When CuBO2 (R-3m) is calculated with r2SCAN+rVV10, the cell volume V (hexagonal axes, 12 atoms) is 89.52 Å³. When Li₂LaBiSeS₃ (No. 6) is calculated with LDA, the cell volume V is 172.1 Å³, the number of formula units Z is 1 and the volume per atom is 21.52 Å³. When C16H14N2S3 (P-1) is calculated with r2SCAN+rVV10, the cell volume V (Z = 2) is 735.0 Å³. We ran SevenNet-0 (machine-learned potential) on cubic barium stannate (No. 221) and found that its cell volume V is 73.42 Å³ and its number of atoms in the cell is 5. We ran SevenNet-l3i5 (machine-learned potential) on LaNiIn₃ (No. 119) and found that its cell volume V (10 atoms) is 241.8 Å³ and its volume per atom is 24.18 Å³. When Ti3Al (P63/mmc) is calculated with SCAN+rVV10, the cell volume V is 131.0 Å³ and the number of formula units Z is 2. We ran r2SCAN on indium(I) selenide (No. 194) and found that its cell volume V is 168.3 Å³ and its number of atoms in the cell is 6. When Th₃PN₃ (No. 186) is calculated with PBE, the cell volume V (14 atoms) is 271.2 Å³ and the volume per atom is 19.37 Å³.